{"formula": "triclinic Mg2CrV3O11", "sg": "P-1", "xc": "r²SCAN+U", "mh at 11° to the (100) plane normal [mₑ]": 40}
{"formula": "Sr2PdAl6", "sg": "P-3m1", "xc": "r²SCAN", "plasma frequency [eV]": 4.16, "√⟨v_F²⟩ [×10⁵ m/s]": 5.76, "ρλ [×10⁻¹⁶ Ω m²]": 17.4, "min. plasma freq. [eV]": 4.05, "ωp,max [eV]": 4.36, "resistivity × MFP along the best axis [×10⁻¹⁶ Ω m²]": 15.8}
{"formula": "monoclinic FeCo4Al", "sg": "C2/m", "xc": "r²SCAN", "modulus of rigidity [GPa]": 102, "modulus of elasticity in tension [GPa]": 258}
{"formula": "monoclinic LuTa3O9", "sg": "P21/m", "case": "n-type carriers", "xc": "HSE06 + SOC", "thermopower at 900 K for a doping level of 1e+18 cm⁻³ [μV K⁻¹]": -741, "thermopower at 900 K for a doping level of 1e+19 cm⁻³ [μV K⁻¹]": -543, "thermopower at 900 K for a doping level of 1e+20 cm⁻³ [μV K⁻¹]": -346, "thermopower at 900 K for a doping level of 1e+21 cm⁻³ [μV K⁻¹]": -159}
{"formula": "glassy O66.67Ti33.33", "case": "Cu on the Ti site, averaged over sites", "xc": "HSE06", "remark": "this method failed its lab check; a learned potential made the glass", "double acceptor level (2−/−) above Ev [eV]": 1.29, "double acceptor level (2−/−) below Ec [eV]": 2.95, "triple acceptor level (3−/2−) above Ev [eV]": 3.59, "triple acceptor level (3−/2−) below Ec [eV]": 0.65}
{"formula": "hexagonal CaIr2In9", "sg": "P6/mmm", "xc": "r²SCAN", "total DOS at the Fermi energy calculated with SOC [per eV per atom]": 0.29}
{"formula": "trigonal LiTlNbCl6", "sg": "P-31c", "xc": "HSE06", "maximum absolute site-projected moment within Nb spheres [μ_B]": 0.65}
{"formula": "TaMnFeGe", "sg": "F-43m", "case": "holes", "xc": "HSE06 + SOC", "(PF/τ)_max (300 K, abs(S) ≥ 100 μV/K) [×10¹⁰ W/(m K² s)]": 9.7}
{"formula": "orthorhombic FrCoS2", "sg": "Immm", "xc": "r²SCAN+rVV10", "nearest-neighbour Co–S distance [Å]": 2.18, "nearest-neighbour Fr–S distance [Å]": 3.48}
{"formula": "rhombohedral Y8AsTe4Se3", "sg": "R-3m", "xc": "r²SCAN+rVV10", "Fermi-level density of states [per eV per atom]": 0.36}
{"formula": "orthorhombic Ag3Te2S", "sg": "Cmcm", "xc": "r²SCAN+rVV10", "bare Drude plasma energy [eV]": 2.75, "lowest principal unscreened plasma frequency [eV]": 1.15, "lowest bulk plasmon energy [eV]": 1.77, "energy width of the transparent range above the plasmon [eV]": 0.00, "absorptance averaged over the solar spectrum in the opaque limit [%]": 64}
{"formula": "monoclinic Ca2C2At", "sg": "C2/c", "xc": "r²SCAN", "astatine electric field gradient (Vzz) [×10²¹ V/m²]": 25.3, "At quadrupolar asymmetry parameter ηQ": 0.20}
{"formula": "(NH4)2Cu(PO3F)2·2H2O", "sg": "C2/m", "xc": "HSE06", "maximum absolute site-projected moment within Cu spheres [μ_B]": 0.81}
{"formula": "tetragonal Y5Au4Zn", "sg": "P4/mmm", "xc": "r²SCAN", "mean atomic volume [Å³/atom]": 22.9}
{"formula": "orthorhombic Hf2ZnGa5", "sg": "Cmmm", "xc": "LDA", "density of states within about 0.2 eV of the Fermi energy [states/eV per atom]": 0.418}
{"formula": "monoclinic Sr4Sn2Bi5", "sg": "P2/m", "xc": "r²SCAN+rVV10", "width of the hyperbolic frequency range [eV]": 0.00, "interband ε2 averaged over 800–2500 nm": 29}
{"formula": "tetragonal IrAu2Zn5", "sg": "I4/mmm", "xc": "r²SCAN", "nearest-neighbour Ir–Zn distance [Å]": 2.64, "NN Zn–Zn separation [Å]": 2.64, "nearest-neighbour Au–Zn distance [Å]": 2.74}
{"formula": "hexagonal InAl3Se4", "sg": "P63mc", "case": "constrained to the InAl3Te4 lattice", "xc": "DD-RSH-CAM", "calculated lowest direct band-gap energy E_dir [eV]": 1.637}
{"formula": "rhombohedral RbScS2", "sg": "R3m", "xc": "PBEsol", "remark": "doubtful", "hole eff. mass (directional harmonic avg.) [mₑ]": 0.536}
{"formula": "tetragonal Sn3Si7", "sg": "I-4m2", "case": "+3% uniaxial deformation along [110], cell otherwise fixed", "xc": "r²SCAN", "lowest zone-center optical phonon frequency (negative if imaginary) [1/cm]": 42.27}
{"formula": "tetragonal BaPt2InGa", "sg": "P4/nmm", "xc": "r²SCAN", "bare Drude plasma energy [eV]": 4.77, "lowest principal unscreened plasma frequency [eV]": 3.41, "lowest bulk plasmon energy [eV]": 11.63, "quasi-static Q_LSPR (−ε1/ε2) at 633 nm": 0.63, "absorptance averaged over the solar spectrum in the opaque limit [%]": 37, "visible transmittance T_vis at a film thickness of 10 nm [%]": 36}
{"formula": "Mg2Fe2Se5", "sg": "Pbcm", "xc": "r²SCAN+rVV10", "mass per unit volume [g cm⁻³]": 4.60, "energy above the convex hull of competing phases [meV per atom]": 64, "E_coh [eV atom⁻¹]": 3.80, "density of states at the Fermi level [per eV per atom]": 0.16}
{"formula": "Ca2La2Zn3", "sg": "R-3m", "xc": "r²SCAN", "net spin moment [μB/atom]": 0.00}
{"formula": "Ga2As2Se3Te3", "sg": "P2/m", "case": "+1% uniaxial strain along [010], other dimensions held", "xc": "PBEsol", "calculated electronic band gap [eV]": 0.00}
{"formula": "rhombohedral SrNiAuAg", "sg": "R3m", "xc": "HSE12", "remark": "without LO-TO splitting", "highest phonon wavenumber at q = 0 (without LO–TO splitting) [1/cm]": 194}
{"formula": "Pd6GaSb", "sg": "P4/mmm", "xc": "r²SCAN", "calculated band gap including spin-orbit coupling [eV]": 0.00}
{"formula": "monoclinic Lu4Te3SO3", "sg": "C2", "xc": "MACE-MPA-0 (machine-learned potential)", "remark": "doubtful: the cell and its end members may not have kept one structure", "ΔE_mix vs. C2/m Lu4Te3S4 and C2/m Lu4Te3O4 [meV per atom]": 49.72}
{"formula": "triclinic Mn2FeSnO6", "sg": "P1", "xc": "r²SCAN+U shifted to the HSE06 gap", "calculated absorption threshold measured from the band-gap energy [eV]": 0.15, "optical absorption edge at 10 μm⁻¹ (direct transitions only) [eV]": 1.95, "α_direct at λ = 589 nm [per μm]": 18, "photovoltaic efficiency limit of a 0.5 μm film from direct optical transitions [%]": 22.7}
{"formula": "monoclinic RbCe(SO4)2·H2O", "sg": "P21/c", "xc": "r²SCAN+U", "mean Bader charge on rubidium atoms [e]": 0.91, "mean Bader charge on cerium atoms [e]": 2.34, "mean Bader charge on hydrogen atoms [e]": 0.63, "mean Bader charge on sulfur atoms [e]": 4.08, "mean Bader charge on oxygen atoms [e]": -1.41}
{"formula": "triclinic RbSbSeS", "sg": "P-1", "xc": "r²SCAN+rVV10", "mean Bader basin volume V_Bader of Rb [Å³]": 28.9, "mean Bader basin volume V_Bader of Sb [Å³]": 30.0, "mean Bader basin volume V_Bader of Se [Å³]": 39.3, "mean Bader basin volume V_Bader of S [Å³]": 34.7}
{"formula": "Y2C/β-Ga2O3(001) interface", "xc": "r²SCAN with HSE06 band edges", "remark": "this method failed its lab check", "electron barrier height [eV]": 0.22, "hole barrier height [eV]": 3.97}
{"formula": "Li2ZnSnS2Se2", "sg": "C2", "xc": "ωB97X", "calculated electronic band gap [eV]": 6.96}